Simulation summary

At the DFT (r2SCAN) level, Hf<sub>2</sub>CAs (R3m) shows a lightness in the CIE L*a*b* color space of 69, an a* value of -1, a CIELAB yellow-blue coordinate b* of -2 and a colour coordinate C* (CIELAB) of 3. According to DFT (r2SCAN), Ni<sub>3</sub>Pd<sub>12</sub>Cu (P4/mmm) has a cohesive energy (E<sub>coh</sub>) of 4.18 eV atom⁻¹ and a density of 11.2 g/cm^3.